Crystal	Symmetry	Method	Transparency bandwidth above the lowest plasmon energy [eV]	Hyperbolic window width ΔE [eV]	C*$_{ab}$	Perceptual lightness L*	a* (+ red, − green)	b*
CsLuI3	P63/mmc	r2SCAN+rVV10	3.12	0.74	5	36	-4	-3
cesium magnesium carbide (Cs$_4$MgC$_{16}$)	P$\bar{3}$m1	r2SCAN	0.00	0.00	6	54	5	-4